First-principles data

trigonal PdNi3Si2 (P-3m1) / SevenNet-0 (machine-learned potential) / unit cell volume: 71.10 Å³ / number of atoms in the cell: 6
tetragonal Rh4Ga2Al3 (I4/mmm) / r²SCAN / unit cell volume: 244.8 Å³ / number of atoms in the cell: 18 / volume per atom: 13.60 Å³
ZnGaAlO4 (Imma) / r²SCAN+rVV10 / unit cell volume (28 atoms): 274.4 Å³ / volume per atom: 9.800 Å³
hexagonal Pt5In (P-62m) / optB86b-vdW / unit cell volume (6 atoms): 96.55 Å³
monoclinic WMoS4 (P2/m) / PBE+D3(BJ) / unit cell volume: 102.2 Å³ / number of atoms in the cell: 6
NbRu (P-6m2) / PBEsol / unit cell volume: 30.68 Å³ / number of atoms in the cell: 2
Cr2Ru5Rh5 (Pmmm) / PBEsol / unit cell volume: 157.1 Å³ / number of atoms in the cell: 12 / volume per atom: 13.09 Å³
rhombohedral Al4P3As (R3m) / SevenNet-l3i5 (machine-learned potential) / unit cell volume (hexagonal axes): 513.6 Å³ / number of atoms in the cell: 24
HfTiNb4Ga6 (C2/m) / r²SCAN / unit cell volume: 395.2 Å³ / number of formula units Z: 2 / volume per atom: 16.46 Å³
PuGe3 (Pm-3m) / HSE06 (remark: not the ground state) / unit cell volume: 77.49 Å³ / number of atoms in the cell: 4
Mg2Hf2As3P (Pm) / PET-OMat-S (machine-learned potential) / unit cell volume: 162.7 Å³ / number of formula units Z: 1 / volume per atom: 20.34 Å³
monoclinic CuMg9O10 (C2/m) / r²SCAN+U / unit cell volume (Z = 2): 372.4 Å³ / volume per atom: 9.310 Å³
cubic ScPtNiSn (F-43m) / r²SCAN / unit cell volume (16 atoms): 263.3 Å³ / volume per atom: 16.46 Å³
TaTi3C2V2 (Pmm2) / MS0 / unit cell volume: 113.5 Å³ / number of atoms in the cell: 8
tetragonal ZrRuRh2 (P4/mmm) / MACE-MPA-0 (machine-learned potential) / unit cell volume: 62.74 Å³ / number of atoms in the cell: 4
trigonal Rb2AgCoCl6 (P-3m1) / r²SCAN / unit cell volume (Z = 1): 273.4 Å³ / volume per atom: 27.34 Å³